Calculated properties

CoZnGe (space group P4/nmm) / r2SCAN / real permittivity ε′ at 633 nm: 2.2 / imaginary part of the dielectric function at 633 nm: 13
NbNi6Zn (space group P4/mmm) / r2SCAN / real permittivity ε′ at 633 nm: -12 / imaginary part of the dielectric function at 633 nm: 37
Ba2Pd3P3 (space group Immm) / r2SCAN / real permittivity ε′ at 633 nm: 3.8 / imaginary part of the dielectric function at 633 nm: 9.0
Mg3Rh3Si8 (space group F-43m) / r2SCAN / real permittivity ε′ at 633 nm: 1.7 / imaginary part of the dielectric function at 633 nm: 21